When Ge3AsO4F3 (P1) is calculated with PBEsol, the density is 3.575 g/cm^3, the mean distance to the closest neighbouring atom is 1.814 angstrom, the a-axis lattice constant is 4.663 angstrom, the b is 6.877 angstrom, the cell length c is 7.043 angstrom and the ⟨d_NN⟩ (As site, 4-fold coordination) is 1.715 angstrom.

When TiZnSn6 (Aea2) is calculated with r2SCAN, the density is 6.92 g/cm^3, the decomposition energy (negative if stable) is 185 meV per atom, the energy of cohesion is 3.14 eV atom⁻¹ and the density of states at the Fermi level is 0.57 per eV per atom.

We ran r2SCAN+rVV10 on amorphous Sn0.63Zn0.19Si0.1Ga0.08O1.77 (remark: a learned potential made the glass) and found that its density is 5.968 g/cm^3, its modulus of elasticity is 114.543 GPa, its avg. CN of cations is 5.317, its bond length averaged over all bonds is 2.010 angstrom and its formation energy per atom is -1.857 eV atom⁻¹.

When amorphous Y0.58Ta0.42O1.92 is calculated with r2SCAN+rVV10 (remark: a learned potential made the glass), the density is 6.587 g/cm^3, the modulus of elasticity is 107.100 GPa, the avg. CN of cations is 6.358, the bond length averaged over all bonds is 2.186 angstrom and the formation energy per atom is -3.521 eV atom⁻¹.

We ran r2SCAN on Pt2GaB2 (P-3m1) and found that its density is 12.61 g/cm^3, its decomposition energy (negative if stable) is 174 meV per atom, its energy of cohesion is 5.52 eV atom⁻¹ and its density of states at the Fermi level is 0.12 per eV per atom.

When RhAu3Sb2 (Pm) is calculated with r2SCAN+rVV10, the density is 13.08 g/cm^3, the decomposition energy (negative if stable) is 51 meV per atom, the energy of cohesion is 4.01 eV atom⁻¹ and the density of states at the Fermi level is 0.28 per eV per atom.

We ran r2SCAN+rVV10 on ScSbSe2 (P21/m) and found that its density is 4.60 g/cm^3, its decomposition energy (negative if stable) is 83 meV per atom and its energy of cohesion is 4.32 eV atom⁻¹.

We ran r2SCAN on Pt4Cu4Al (I4/mmm) and found that its density is 14.42 g/cm^3, its decomposition energy (negative if stable) is 120 meV per atom, its energy of cohesion is 4.97 eV atom⁻¹ and its density of states at the Fermi level is 0.41 per eV per atom.

When CsNa2Th4Mg6P6N4F (I4/mmm) is calculated with r2SCAN+rVV10, the density is 5.23 g/cm^3, the decomposition energy (negative if stable) is 7 meV per atom and the energy of cohesion is 4.79 eV atom⁻¹.

When Ga4SnSb2Se (I-4) is calculated with r2SCAN, the density is 5.35 g/cm^3, the decomposition energy (negative if stable) is 56 meV per atom and the energy of cohesion is 3.01 eV atom⁻¹.

We ran r2SCAN+D4 on ordered Ga0.75Al0.25Te0.25Se0.75 (Cm) and found that its density is 4.73 g/cm^3 and its decomposition energy (negative if stable) is 24 meV per atom.

We ran r2SCAN+rVV10 on amorphous B58Si32P10 oxide (remark: a learned potential made the glass) and found that its density is 2.110 g/cm^3, its modulus of elasticity is 37.784 GPa, its avg. CN of cations is 3.451, its bond length averaged over all bonds is 1.480 angstrom and its formation energy per atom is -2.645 eV atom⁻¹.

When TiVB4 (P6/mmm) is calculated with r2SCAN, the density is 4.84 g/cm^3, the decomposition energy (negative if stable) is 1 meV per atom, the energy of cohesion is 6.63 eV atom⁻¹ and the density of states at the Fermi level is 0.28 per eV per atom.

We ran r2SCAN on Al2Cr3O12 (Pbcn) and found that its density is 2.90 g/cm^3, its decomposition energy (negative if stable) is -48 meV per atom and its energy of cohesion is 5.25 eV atom⁻¹.

We ran r2SCAN on SrBePH (P3m1) and found that its density is 3.487 g/cm^3, its mean distance to the closest neighbouring atom is 1.886 angstrom, its a-axis lattice constant is 3.897 angstrom, its cell length c is 4.656 angstrom and its ⟨d_NN⟩ (Sr site, 3-fold coordination) is 2.331 angstrom.

When K2Mn3Po4 (Ibam) is calculated with r2SCAN+rVV10, the density is 5.92 g/cm^3, the decomposition energy (negative if stable) is -45 meV per atom and the energy of cohesion is 3.10 eV atom⁻¹.

When Sc2Ti2O7 (C2/m) is calculated with r2SCAN, the density is 3.43 g/cm^3 and the energy of cohesion is 6.95 eV atom⁻¹.

When amorphous Co0.89Hf0.11 is calculated with r2SCAN (remark: a learned potential made the glass; some cells are partly ordered), the density is 10.0 g/cm^3.

When Pt4SeS5Te2 (P1) is calculated with r2SCAN+D3(BJ), the density is 8.773 g/cm^3, the mean distance to the closest neighbouring atom is 2.450 angstrom, the a-axis lattice constant is 6.283 angstrom, the b is 6.296 angstrom, the cell length c is 7.394 angstrom and the mean bond length at the Se site for 3-fold coordination is 2.490 angstrom.

We ran a learned potential on amorphous Si82Y18 oxynitride with 9% N and found that its density is 2.805 g/cm^3, its atomic density (N) is 70.329 atoms/nm³ and its cation coordination number (average) is 4.376.

When Ru2CuAl3 (Cmmm) is calculated with r2SCAN, the density is 7.33 g/cm^3, the decomposition energy (negative if stable) is -8 meV per atom, the energy of cohesion is 5.21 eV atom⁻¹ and the density of states at the Fermi level is 0.32 per eV per atom.

When GaNb3N6 (P-3m1) is calculated with r2SCAN, the density is 6.04 g/cm^3, the decomposition energy (negative if stable) is 141 meV per atom and the energy of cohesion is 5.94 eV atom⁻¹.

When SnSTe (P21/m) is calculated with r2SCAN+rVV10, the density is 5.452 g/cm^3, the mean distance to the closest neighbouring atom is 2.716 angstrom, the a-axis lattice constant is 6.287 angstrom, the b is 4.011 angstrom, the cell length c is 6.928 angstrom and the interaxial angle β in the conventional cell is 103.9 deg.

When Ta2RuAu (Pmma) is calculated with r2SCAN, the density is 16.46 g/cm^3, the decomposition energy (negative if stable) is 29 meV per atom, the energy of cohesion is 6.67 eV atom⁻¹ and the density of states at the Fermi level is 0.42 per eV per atom.

We ran r2SCAN+rVV10 on Sr3Zn2As2S2 (R-3m) and found that its density is 4.61 g/cm^3, its decomposition energy (negative if stable) is 2 meV per atom and its energy of cohesion is 3.94 eV atom⁻¹.

We ran r2SCAN+rVV10 on amorphous Si85Ti15 oxide (remark: a learned potential made the glass) and found that its density is 2.344 g/cm^3, its modulus of elasticity is 60.740 GPa, its avg. CN of cations is 4.040, its bond length averaged over all bonds is 1.651 angstrom and its formation energy per atom is -3.007 eV atom⁻¹.

When Pd3Pt2Sb (Cmmm) is calculated with r2SCAN, the density is 14.52 g/cm^3, the decomposition energy (negative if stable) is 30 meV per atom, the energy of cohesion is 4.61 eV atom⁻¹ and the density of states at the Fermi level is 0.63 per eV per atom.

When CuBe2BS4 (Pnma) is calculated with r2SCAN+rVV10, the density is 3.15 g/cm^3, the decomposition energy (negative if stable) is 74 meV per atom and the energy of cohesion is 4.58 eV atom⁻¹.

We ran r2SCAN+rVV10 on Bi2MnHfS6 (C2/m) and found that its density is 6.07 g/cm^3, its decomposition energy (negative if stable) is 15 meV per atom and its energy of cohesion is 4.34 eV atom⁻¹.

When Sr2RhSe3F (P21/m) is calculated with r2SCAN, the density is 5.11 g/cm^3, the decomposition energy (negative if stable) is 159 meV per atom and the energy of cohesion is 4.45 eV atom⁻¹.

We ran r2SCAN+rVV10 on amorphous Se-Ga (30 at.% Ga, balance Se) (remark: a learned potential made the glass) and found that its density is 4.59 g/cm^3.

We ran r2SCAN+rVV10 on SrAu2 (P6/mmm) and found that its density is 10.74 g/cm^3, its energy of cohesion is 3.93 eV atom⁻¹ and its density of states at the Fermi level is 0.285 per eV per atom.